First-principles data

[DFT-HSE06] CaMn₂P₂ (space group P3̄m1, no. 164): computed direct gap Eg^dir = 1.54 eV
[DFT-r2SCAN] HfZrCu (space group Cmcm): average interband ε₂ between 800 and 2500 nm = 41
[DFT-r2SCAN] HfRhAl (space group P6̄2m, no. 189): computed bandgap energy = 0.00 eV
[DFT-r2SCAN] Ba₂CaOsN₄ (space group Pmmn, no. 59): enthalpy of formation = -0.69 eV atom⁻¹
[r²SCAN+U] PbCu₇W₈O₃₂ (space group C2, no. 5): mass per unit volume = 7.98 g cm⁻³, energy relative to the most stable decomposition products = 36 meV per atom
[r²SCAN+rVV10 shifted to the HSE06 gap] K2LiTe2 (space group C2/m): principal refractive index at 589 nm (41° from a) = 2.13, refractive index nb at 589 nm = 2.13, index of refraction at 589 nm for light polarized 23° from the c-axis = 3.47
[DFT-r2SCAN] Ca₂HfZrO₆ (space group P2₁/c, no. 14), at 300 K: 50% quantile of the κL-weighted phonon frequency distribution for a 100 nm grain size = 82 cm-1, 90% quantile of the κL-weighted phonon frequency distribution for a 100 nm grain size = 308 cm-1
[DFT-r2SCAN] KLiVF₆ (space group P312, no. 149) (remark: doubtful): average electron effective mass = 8.18 m_0
[r²SCAN+rVV10 shifted to the HSE06 gap] Sr₄SbPO (space group I4mm, no. 107): refractive index at 589 nm (E ⊥ c) = 3.06, index of refraction along c at a wavelength of 589 nm = 2.90
[DFT-r2SCAN] La₃Au₅Zn₆ (space group Immm, no. 71): mean atomic volume = 20.1 Å³/atom
[DFT-HSE06] K₂TlInSb₂ (space group Cm, no. 8): Debye temperature ΘD from the average sound velocity = 132.7 K
[DFT-PBEsol] MnNiSe2O8 (space group P-3m1), neutral Mn-on-Se antisite, 36-atom cell (remark: not the ground state; doubtful: the moment doesn't fit the electron count, so bands are partly filled on this k-mesh): net spin magnetisation per cell = 21.52 μ_B, largest atomic spin magnetic moment = 4.259 μ_B
[r²SCAN with HSE06 band edges] KNa₂O(OH) (space group I4mm, no. 107), substitutional C on the O site, site 2a at 0 0 0.36: ZPL energy for hole capture by the -1 charge state = 2.67 eV, E_rel (h⁺ capture at q = -1) = 0.98 eV, mean phonon energy of the q → q + 1 hole-capture transition with q = -1 = 57 meV, lower bound to the Huang-Rhys S factor for hole capture at a centre in charge state -1 = 17.0, classical barrier ΔEb for non-radiative hole capture in the -1 charge state = 0.74 eV, emission peak energy for radiative hole capture in charge state -1 = 1.70 eV
[DFT-r2SCAN] Fr₂CsAgF₆ (space group Fm3̄m, no. 225) (remark: doubtful): lowest zone-center optical phonon frequency (negative if imaginary) = -79.24 cm-1
[r²SCAN with HSE06 band edges] SrGaTaO₅ (space group C2/c, no. 15), substitutional Mg on the Ga site: (0/-) level relative to the valence band maximum = 1.15 eV, (0/-) level's depth below the conduction band minimum = 4.08 eV
[r²SCAN with HSE06 band edges] KHfS₂F (space group P2₁/m, no. 11), S self-interstitial: unpaired electron count at charge +2 = 0.00, unpaired electron count at charge 0 = 0.00, unpaired electron count at charge -1 = 1, unpaired electron count at charge -2 = 0.00